{"formula": "amorphous Zn79Si21 oxide", "xc": "r2SCAN+rVV10", "remark": "a learned potential made the glass", "vibrational entropy at 300 K [k_B per atom]": 2.55, "zero-point energy [meV/atom]": 70.4}